Computed values

r2SCAN predicts that WSrN$_{3}$ [P1, no. 1] has an average phonon frequency of the Sr atoms of 134 cm^-1, an average phonon frequency of the W atoms of 193 cm^-1 and an average phonon frequency of the N atoms of 524 cm^-1.
r2SCAN+rVV10 predicts that AgYCaSe$_{3}$ [P2$_{1}$/m, no. 11] has an average phonon frequency of the Ag atoms of 96 cm^-1, an average phonon frequency of the Ca atoms of 142 cm^-1, an average phonon frequency of the Y atoms of 144 cm^-1 and an average phonon frequency of the Se atoms of 135 cm^-1.
r2SCAN predicts that MgCu$_{6}$O$_{8}$ [Fm$\bar{3}$m, no. 225] has a mean vibrational frequency of 357 cm^-1, a Debye characteristic temperature from the first moment of the phonon spectrum of 685 K, a maximum phonon gap width Δω$_{max}$ of 0 cm^-1, a phonon zero-point energy E$_{ZP}$ of 66.5 meV/atom and a constant-volume specific heat capacity at 298 K of 0.537 J/g·K.
r2SCAN+U gives NiAg$_{2}$O$_{2}$ [R$\bar{3}$m, no. 166] an average phonon frequency of the Ag atoms of 110 cm^-1, an average phonon frequency of the Ni atoms of 256 cm^-1 and an average phonon frequency of the O atoms of 306 cm^-1.